DFT results

At the DFT (r2SCAN) level, Lu$_{2}$Sc$_{2}$SiBiTe$_{2}$ (space group Cmmm) shows a unit cell volume of 412.6 Å³ and a number of formula units Z of 2.
At the PET-OMat-S (machine-learned potential) level, ZrTi2N3 (space group Cmcm) shows a conventional cell volume (24 atoms) of 254.0 Å³.
According to PET-OMat-S (machine-learned potential), Mg3YLu2Co2Au (space group Amm2) has a unit cell volume of 364.3 Å³ and a number of formula units Z of 2.
At the SevenNet-0 (machine-learned potential) level, AlB$_{3}$N$_{3}$P (space group Amm2) shows a unit cell volume of 141.8 Å³, a number of formula units Z of 2 and a volume per atom of 8.862 Å³.